PbCd3Te4 in No. 160 by DFT (PBEsol) -> unit cell volume (hexagonal axes) 885.4 Å³, number of atoms in the cell 24
LuNi4Al in No. 216 by r2SCAN+rVV10 -> unit cell volume (Z = 4) 310.5 Å³
beta-magnesium molybdate by HSE06 hybrid DFT -> unit cell volume (Z = 8) 644.1 Å³
MoAl5 in No. 182 by EAM (force field) -> unit cell volume 204.5 Å³, number of atoms in the cell 12, volume per atom 17.04 Å³
diindium pentatelluride(I) in No. 9 by r2SCAN+D3(BJ) -> unit cell volume 986.9 Å³, number of formula units Z 4, volume per atom 35.25 Å³
Sc2Ni9Ga in No. 123 by DFT-LDA (remark: doubtful) -> unit cell volume (12 atoms) 136.3 Å³
nickel(IV) fluoride in No. 139 by r2SCAN+U -> unit cell volume (Z = 2) 111.4 Å³
In3P2As in No. 119 by PET-OMAD-S (machine-learned potential) -> unit cell volume 315.8 Å³, number of formula units Z 2